Simulation summary

compound	space group	system	method	cleavage energy [J/m^2]
monoclinic Mo2SSeTe2	Cm, no. 8	free-standing 2D crystal, 4-layer stack	r²SCAN+D3(BJ)	0.5
rhombohedral Mg2SeI2	R-3m, no. 166	free-standing 2D crystal, 3-layer stack	r²SCAN+D3(BJ)	0.2